r2SCAN run on Ca3MgHf2Zr2O12 (space group P4_2/n) finished: strain at the best match to Ge(001) that keeps its symmetry = 0.7 %, smallest cell that fits Ge(001) within 2% = 64 Å², strain at the best simple match to Ge(001) that keeps its symmetry = 0.7 %, strain at the best simple match to Ge(001) = 0.7 %